First-principles data

[r2SCAN] monoclinic ZnSe₂O₅ (#15): mean polar LO phonon energy = 49 meV
[r2SCAN] hexagonal Ba₂Mg₂CuP₃ (#194): mean polar LO phonon energy = 31 meV